Computed values

r2SCAN predicts that CsMg3ZnBiAs2 (space group #25) has a unit-cell volume of 226.6 Å³, a number of formula units Z of 1 and a volume per atom of 28.33 Å³.

PBE predicts that Cs3As5O9 (space group #157) has a volume of the unit cell of 411.2 Å³, a number of formula units Z of 1 and a volume per atom of 24.19 Å³.

SevenNet-0 (machine-learned potential) gives Rh5Ag (space group #65) a unit cell volume (12 atoms) of 175.8 Å³.

r2SCAN+U gives Na3WF8 (space group #15) a unit cell volume of 581.8 Å³, a number of formula units Z of 4 and a volume per atom of 12.12 Å³.

PET-OMat-S (machine-learned potential) gives Ca2DyS3 (space group P-3m1) a volume of the unit cell (Z = 1) of 134.0 Å³.

PBEsol gives MgPb4Se4Te (space group #107) a unit cell volume of 564.9 Å³ and a number of formula units Z of 2.

HSE06 gives Mo3RhPt2 (space group #156) a conventional cell volume (Z = 1) of 90.78 Å³ and a volume per atom of 15.13 Å³.

PBE+D3(BJ) predicts that Al4NPAs2 (space group #25) has a unit-cell volume of 159.4 Å³, a number of atoms in the cell of 8 and a volume per atom of 19.93 Å³.

PET-OMat-S (machine-learned potential) gives Sc3P (space group #62) a cell volume of 329.7 Å³, a number of atoms in the cell of 16 and a volume per atom of 20.60 Å³.

rev-vdW-DF2 predicts that W2Al (space group I4/mmm) has a cell volume of 93.91 Å³ and a number of atoms in the cell of 6.

BEEF-vdW predicts that NiAu2F8 (space group #12) has a unit cell volume of 332.6 Å³, a number of formula units Z of 2 and a volume per atom of 15.12 Å³.

PBEsol gives monoclinic indium niobate a unit cell volume of 144.7 Å³ and a number of atoms in the cell of 12.